First-principles data

1. NiTi2 in #227: r²SCAN (remark: the magnetic order is undecided) net spin moment 0.1 μ_B/atom